Computed values

According to r²SCAN+rVV10, BaTeSe (Amm2) has an energy above hull of 103 meV/atom, a cohesive energy of 3.97 eV/atom, a states at Fermi level of 0.21 per eV per atom, an unenhanced Sommerfeld coefficient of 1.47 mJ/(mol K²), a density of 5.64 g/cm³ and a formation energy with spin-orbit coupling of -1.490 eV/atom.